With r²SCAN, we obtain for Sc7Si6S (space group Pmmn) an average surface energy γ_avg of the Wulff particle of 0.93 J/m^2, a percentage of total facet area from the dominant form in the equilibrium morphology of 45 %, a particle flatness (Wulff model) of 1.8, an elongation of the equilibrium morphology of 1.12, a sphericity of the Wulff shape of 0.81 and a formation energy of a 5 nm nanoparticle of -0.892 eV atom⁻¹.

Calculations on rhombohedral LaPt₆B₂ (space group R3̄m, no. 166) with r²SCAN yield an average surface energy γ_avg of the Wulff particle of 1.471 J/m^2, a percentage of total facet area from the dominant form in the equilibrium morphology of 31 %, a particle flatness (Wulff model) of 1.11, an elongation of the equilibrium morphology of 1, a sphericity of the Wulff shape of 0.95 and a formation energy of a 5 nm nanoparticle of -0.549 eV atom⁻¹.